Calculations on YCoSi [P4/nmm] with DFT-PBEsol yield a unit cell volume (6 atoms) of 101.1 Å³.
With DFT (r2SCAN), we obtain for antiperovskite AlY$_{3}$C a unit cell volume (Z = 1) of 116.8 Å³.
Calculations on Sn2Si3C3 [Pm] with r²SCAN+SOC yield a volume of the unit cell (Z = 1) of 121.3 Å³.
Calculations on BaH4O2BrCl [Cm] with MS1 yield a volume of the conventional unit cell of 420.5 Å³ and a number of atoms in the cell of 18.
With DFT-PBEsol, we obtain for O4 V1 W1 [Cmmm] (remark: not the ground state) a unit-cell volume of 124.5 Å³, a number of atoms in the cell of 12 and a volume per atom of 10.37 Å³.
With PBE+D3(BJ), we obtain for Al2O3 [R3m] a conventional cell volume (hexagonal axes, Z = 3) of 136.9 Å³ and a volume per atom of 9.126 Å³.
With DFT (r2SCAN), we obtain for Ca1 Ga4 In1 [P6/mmm] a volume of the conventional unit cell of 123.4 Å³ and a number of formula units Z of 1.
With DFT (r2SCAN), we obtain for Eu2 Mo1 O6 [I$\bar{4}$2m] a volume of the unit cell of 269.8 Å³ and a number of formula units Z of 2.
Calculations on Cs2 Hf2 O5 [C2/m] with r²SCAN+rVV10 yield a volume of the unit cell (18 atoms) of 359.3 Å³.
Calculations on V$_{6}$Ni$_{16}$Si$_{7}$ G-phase with DFT (r2SCAN) yield a unit cell volume (Z = 4) of 1329 Å³ and a volume per atom of 11.46 Å³.
Calculations on spinel HgAl$_{2}$Se$_{4}$ with hybrid DFT (HSE06) yield a volume of the unit cell of 1284 Å³ and a number of formula units Z of 8.
With DFT-PBE, we obtain for Dy2Fe3B6 [Cmmm] a unit cell volume of 234.3 Å³ and a number of atoms in the cell of 22.
Calculations on Ca1 Hg2 Pd9 [I4/mmm] with DFT (r2SCAN) yield a conventional cell volume (Z = 2) of 395.0 Å³ and a volume per atom of 16.46 Å³.
With BEEF-vdW, we obtain for Ni4 Re1 Y1 [F$\bar{4}$3m] a conventional cell volume of 335.9 Å³ and a number of atoms in the cell of 24.
With EAM (force field), we obtain for Fe1 Ni1 [R$\bar{3}$m] a unit cell volume (hexagonal axes, 24 atoms) of 271.0 Å³ and a volume per atom of 11.29 Å³.
Calculations on Mg1 Mn1 O6 Ti2 [R3] with PBE+U yield a cell volume (hexagonal axes) of 326.1 Å³ and a number of formula units Z of 3.